Computed values

crystal & space group & method & electronic heat capacity coefficient γ [mJ/(mol K²)] \\
\hline
ZrV$_{5}$ & P2/m, No. 10 & PBEsol+DMFT & 40.980 \\
L12 NiAu3 & Pm-3m & PBEsol+DMFT & 11.644 \\